Computed values

Q: What does r2SCAN meta-GGA give for Ba2Cu3O6 (barium copper oxide) (space group Fmmm, no. 69)?
A: The E_f is -1.54 eV per atom.

Q: What does r2SCAN meta-GGA give for C3N6Y2 (space group C2/m, no. 12)?
A: The E_f is -0.94 eV per atom.

Task: estimate the r2SCAN meta-GGA result for CuAlO(AsO4) (space group P21/c).
Answer: E_f -1.82 eV per atom

Task: estimate the TPSS result for AlNbO4 (aluminum niobium oxide) (space group P2/c, no. 13) (remark: doubtful: it includes the strain energy of another functional's geometry).
Answer: E_f -2.87 eV per atom

Q: What does PET-MAD-S 1.6 (machine-learned potential) give for K2InBiI6 (space group R3)?
A: The E_f is -1.14 eV per atom.

Task: estimate the r2SCAN meta-GGA result for CaLaCo2Ge4 (space group Amm2).
Answer: E_f -0.53 eV per atom

Task: estimate the PET-MAD-S 1.6 (machine-learned potential) result for LaGa (space group Pm-3m).
Answer: E_f -0.60 eV per atom

Q: What does HSE06+D3 give for Er2S2Te (space group Immm, no. 71)?
A: The E_f is -2.10 eV per atom.

Q: What does r2SCAN meta-GGA give for Ru4FeGa5 (space group P4/mmm)?
A: The E_f is -0.27 eV per atom.

Q: What does r2SCAN meta-GGA give for intermetallic TiMnPt14 (space group P4/mmm, no. 123)?
A: The E_f is -0.38 eV per atom.

Q: What does PET-OMat-S (machine-learned potential) give for BaAl5 (space group P6/mmm)?
A: The E_f is -0.12 eV per atom.

Task: estimate the r2SCAN+U result for CuNi2O24P6Ti3 (space group P1, no. 1).
Answer: E_f -2.47 eV per atom

Q: What does r2SCAN+U+rVV10 give for KTlCoCl4 (potassium thallium cobalt chloride) (space group P21/m, no. 11)?
A: The E_f is -1.43 eV per atom.

Task: estimate the r2SCAN meta-GGA result for intermetallic DyCo2In (space group Pmma, no. 51).
Answer: E_f -0.31 eV per atom

Task: estimate the BEEF-vdW result for FeTi2Si2 (iron titanium silicide) (space group P4/mbm, no. 127) (remark: doubtful: it includes the strain energy of another functional's geometry).
Answer: E_f -0.66 eV per atom

Task: estimate the PET-OMat-S (machine-learned potential) result for intermetallic PdFe8Pt (space group Cmmm, no. 65).
Answer: E_f 0.02 eV per atom

Q: What does r2SCAN meta-GGA give for Ag3VSe4 (silver vanadium selenide) (space group P-43m, no. 215)?
A: The E_f is -0.39 eV per atom.

Q: What does r2SCAN meta-GGA give for intermetallic GdMgSn (space group I4/mmm, no. 139)?
A: The E_f is -0.65 eV per atom.

Task: estimate the DFT-LDA result for In4S3Se3 (space group Cm, no. 8) (remark: doubtful: it includes the strain energy of another functional's geometry).
Answer: E_f -0.55 eV per atom

Task: estimate the r2SCAN meta-GGA result for intermetallic BaRhSn5 (space group P4/mmm, no. 123).
Answer: E_f -0.36 eV per atom

Task: estimate the DFT-LDA result for As3Ga5In3N5 (space group Pmm2, no. 25) (remark: doubtful: it includes the strain energy of another functional's geometry).
Answer: E_f -0.18 eV per atom

Task: estimate the r2SCAN meta-GGA result for Al2CN (space group Pm, no. 6).
Answer: E_f -0.51 eV per atom

Q: What does r2SCAN+U give for ZnNiF6 (zinc nickel fluoride) (space group R-3, no. 148)?
A: The E_f is -1.96 eV per atom.

Task: estimate the r2SCAN meta-GGA result for Ba2NiPt3Sb4 (barium nickel platinum antimonide) (space group P-4m2, no. 115).
Answer: E_f -0.81 eV per atom

Q: What does r2SCAN meta-GGA give for intermetallic MoFeCoNi (space group I-4m2, no. 119)?
A: The E_f is 0.08 eV per atom.

Q: What does r2SCAN meta-GGA give for Y2Ge3 (space group Fmmm)?
A: The E_f is -0.83 eV per atom.

Task: estimate the r2SCAN meta-GGA result for CsPt2Al (space group I-42d).
Answer: E_f -0.10 eV per atom

Q: What does r2SCAN+U give for CuNiMnO4 (copper nickel manganese oxide) (space group P4322, no. 95)?
A: The E_f is -1.37 eV per atom.

Task: estimate the r2SCAN+rVV10 result for Y3InSe2 (space group Immm).
Answer: E_f -1.57 eV per atom

Task: estimate the r2SCAN meta-GGA result for Fr2In4O7 (francium indium oxide) (space group P-31m, no. 162).
Answer: E_f -1.67 eV per atom

Task: estimate the r2SCAN meta-GGA result for PtNiSi (space group F-43m).
Answer: E_f -0.63 eV per atom

Task: estimate the r2SCAN+rVV10 result for Zn2ZrTiTe6 (zinc zirconium titanium telluride) (space group Pm, no. 6).
Answer: E_f -0.75 eV per atom